| crystal | space group | case | method | result |
|---|---|---|---|---|
| rhombohedral Cd4Te5Zn | No. 160 | Te antisite on the Cd site, at (0, 0, 0.2) on Wyckoff site 3a, growth optimized to form this defect | r²SCAN+rVV10 with HSE06 band edges | formation energy ΔEf with the Fermi level at the center of the bandgap 1.51 eV |
| rhombohedral CdGa25P25S | No. 146 | - | r²SCANh | E_f -0.54 eV atom⁻¹ |
| Im-3 IrP3(100) on I41/amd BaCu2O2(001) | - | - | r²SCAN+rVV10 with HSE06 band edges | valence band offset ΔEv (positive if lower in BaCu2O2) 1.14 eV; conduction band offset ΔEc (positive if lower in BaCu2O2) -0.75 eV |
| monoclinic C10H6O6 | No. 15 | - | r²SCAN+rVV10 | electron density-of-states effective mass 6.6 mₑ; effective DOS Nc (T = 300 K) 4.3e+20 cm⁻³; energy difference between the first and second conduction bands 0.00 eV; hole effective mass 4.7 mₑ; mh* (DOS) 6.2 mₑ; Nv at 300 K 3.8e+20 cm⁻³ |